First-principles data

Q: What does PET-OMat-S (machine-learned potential) give for ZnGeN$_{2}$ (R$\bar{3}$m)?
A: The formation energy is 0.18 eV/atom.

Task: estimate the r2SCAN+rVV10 result for Li$_{3}$TlCl$_{6}$ (P$\bar{3}$1c).
Answer: formation energy -1.63 eV/atom